Simulation summary

Compound & Space group & Method & Conventional cell volume (Z = 2) [Å³] \\
\hline
Cs$_3$CoI$_5$ & P6$_3$mc & DFT-PBE & 1062 \\